Simulation summary

Compound  Symmetry  System  Theory  Remark  Calculated band gap [eV]
C-type Tm₂Si₂O₇  -  -  r2SCAN  4f levels left out  5.5
AgAuIn2Te4  I-4  -  r²SCAN0  -  1.2
Mo2Pb3Sb  Fmm2  -  HISS  -  0.0
SrMg₁₆Al₁₂  I4̄3m, cubic  -  r2SCAN  -  0.0
Ta4WMo  P4/mmm  -  r2SCAN  -  0.0
LiY2Cu2  P4/mbm  at 8 GPa  r²SCAN+rVV10  -  0.0
TiRu₃  Pm3̄m, cubic  -  HSE06  -  0.0
tetragonal perovskite PbTiO₃  -  -  DD-r²SCANH  -  3.4
Mn2FeAs  F-43m  -  BEEF-vdW  doubtful  0.0
Cs4OBr2  I4/mmm  -  HSE06  -  1.8
CsAuS  Cmcm, orthorhombic  -  PBEsol  -  1.7
Cd5S2Se3  I-4m2  -  mBJ  -  2.1